DFT results

AgTcMo2Ti4 [No. 99] | DFT-PBE | density 7.59 g/cm3 | E_hull (compound itself excluded from the hull) 17 meV/atom | atomization energy per atom 5.57 eV per atom | electronic density of states at the Fermi level N(EF) 0.88 per eV per atom
AlIn2N3 [No. 164] | PBEsol+D3 | calculated direct gap Eg,dir 1.231 eV
CsCuTe [Cmcm] | DD-r2SCANH with spin-orbit coupling | calculated band gap Eg 3.5 eV
Li4BO2I3 [No. 5] | DFT-PBE | E_hull (compound itself excluded from the hull) 41 meV/atom
GeI3F [No. 160] | DFT (r2SCAN) | ε_inf 3.64
CoCuAl2 [Fm-3m] | DFT-PBEsol | elastic stiffness c44 120.7 GPa | direction-averaged Drude plasma frequency 6.231 eV | direction-averaged ρλ 7.869 10⁻¹⁶ Ω m² | ν (Hill average) 0.310 | polycrystalline longitudinal elastic wave velocity vl 6.480 km s⁻¹ | isotropic aggregate VS 3.400 km s⁻¹
LuAsO4 [I41/amd] | DFT (r2SCAN) | lattice thermal conductivity along the most conductive direction at 300 K (BTE, r2SCAN) 12.45 W/(m·K) | MFP below which phonons contribute 50% of κ_lat at 300 K (r²SCAN, BTE) 50.3 nm | κL (avg., isotopically pure, 300 K, r2SCAN-BTE) 10.65 W/(m·K) | r2SCAN BTE 4ph share of heat-carrying phonon scattering at T = 300 K 4 %
PdLi2At6 [No. 162] | hybrid DFT (HSE06) | calculated smallest direct gap 0.96 eV
AlIn [No. 227] | PET-OMat-S (machine-learned potential) | minimum optical phonon frequency ω_min at the Γ point (imaginary modes negative) 89.38 cm⁻¹
NbS2 [No. 164], ultrathin sheet, layer count 1 | vdW-DF | cleavage energy Ecl 0.4 J/m²
CaNbO4H [No. 4] | DFT (r2SCAN) | ε_inf 4.14 | wavenumber of the lowest optical phonon at the Γ point 124 cm⁻¹ | top of the phonon spectrum at Γ with the LO–TO correction applied 3476 cm⁻¹ | mean polar phonon frequency 218 cm⁻¹
Pd2Si [P-62m] | DFT (LDA) | net magnetic moment μ 0.0 μ_B/atom